Computed values

Formula; Symmetry; Method; Remark; κel at 300 K from the Wiedemann–Franz relation [W/(m·K)]; B/G; Longitudinal elastic wave velocity (vl) [km/s]; Speed of sound (transverse waves) [km/s]; Debye velocity [km/s]; T_Debye [K]; κ_min [W/(m·K)]
W₃Al₂Si₄; C2, no. 5; DFT-r2SCAN; metallic, and in good metals electrons carry most of the heat; 15; 1.38; 6.66; 4.04; 4.46; 553; 1.4
NbP; P-6m2; DFT-r2SCAN; metallic, and in good metals electrons carry most of the heat; 32; 1.62; 7.39; 4.30; 4.78; 564; 1.4